First-principles data

Hg3Cs2Ge2S8 (space group P-1, no. 2) by r2SCAN+rVV10 → highest phonon frequency 407 cm-1, highest longitudinal phonon frequency at gamma 407 cm-1, mean phonon frequency 172 cm-1, Debye temperature of the mean phonon frequency 329 K, widest phonon gap 38 cm-1, zero point energy 31.9 meV/atom
Ni2SiP (space group Pbca) by r2SCAN → plasma frequency 3.29 eV, rms Fermi velocity 3.73 ×10⁵ m/s, resistivity times mean free path 18.9 ×10⁻¹⁶ Ω m², lowest plasma frequency 2.72 eV, highest plasma frequency 3.75 eV, resistivity times mean free path along best axis 14.7 ×10⁻¹⁶ Ω m²
Cu4Si (space group I4/m) by r2SCAN, Reuss's bound at 300 K → Reuss bulk modulus at 300 K by r2SCAN 152.1 GPa
BiIn4Sb3 (space group I4mm, no. 107), P = 0.5 GPa by r2SCAN-L → volume 29.8 Å³/atom